Computed values

orpiment (As<sub>2</sub>S<sub>3</sub>) in P2<sub>1</sub>/c | r²SCAN+rVV10 and r²SCAN | wavenumber of the most intense Raman band 359 cm⁻¹ | strongest Raman peak area as % of total spectral area 28 | Raman efficiency (strongest line) 3000 ×10⁻⁹ per cm per sr | differential Raman cross section per unit volume summed over all lines 11000 ×10⁻⁹ per cm per sr | Tr(ε<sub>∞</sub>)/3 6.88; vs experiment: electronic permittivity 7.5
hexagonal CsAlF<sub>4</sub> in P-62m | r²SCAN | wavenumber of the most intense Raman band 695 cm⁻¹ | strongest Raman peak area as % of total spectral area 19 | Raman efficiency (strongest line) 3.0 ×10⁻⁹ per cm per sr | differential Raman cross section per unit volume summed over all lines 16 ×10⁻⁹ per cm per sr | Tr(ε<sub>∞</sub>)/3 2.08
Cd3BeO4 in Pmn21 | r²SCAN | wavenumber of the most intense Raman band 597 cm⁻¹ | strongest Raman peak area as % of total spectral area 20 | Raman efficiency (strongest line) 390 ×10⁻⁹ per cm per sr | differential Raman cross section per unit volume summed over all lines 1900 ×10⁻⁹ per cm per sr | Tr(ε<sub>∞</sub>)/3 4.94
tetragonal Al<sub>2</sub>BiSb in I-42d | r²SCAN+rVV10 and r²SCAN | wavenumber of the most intense Raman band 306 cm⁻¹ | strongest Raman peak area as % of total spectral area 38 | Raman efficiency (strongest line) 4000 ×10⁻⁹ per cm per sr | differential Raman cross section per unit volume summed over all lines 10000 ×10⁻⁹ per cm per sr | Tr(ε<sub>∞</sub>)/3 12.01
SrAlSiH in P3m1 | r²SCAN | wavenumber of the most intense Raman band 152 cm⁻¹ | strongest Raman peak area as % of total spectral area 53 | Raman efficiency (strongest line) 3500 ×10⁻⁹ per cm per sr | differential Raman cross section per unit volume summed over all lines 6600 ×10⁻⁹ per cm per sr | Tr(ε<sub>∞</sub>)/3 11.29
tetragonal ordered Ba<sub>0.5</sub>Sr<sub>0.5</sub>AgSF in P4mm | r²SCAN | wavenumber of the most intense Raman band 60 cm⁻¹ | strongest Raman peak area as % of total spectral area 43 | Raman efficiency (strongest line) 350 ×10⁻⁹ per cm per sr | differential Raman cross section per unit volume summed over all lines 820 ×10⁻⁹ per cm per sr | Tr(ε<sub>∞</sub>)/3 4.70
rhombohedral SnTaV<sub>3</sub>O<sub>12</sub> in R3c | r²SCAN | wavenumber of the most intense Raman band 768 cm⁻¹ | strongest Raman peak area as % of total spectral area 10 | Raman efficiency (strongest line) 120 ×10⁻⁹ per cm per sr | differential Raman cross section per unit volume summed over all lines 1200 ×10⁻⁹ per cm per sr | Tr(ε<sub>∞</sub>)/3 3.74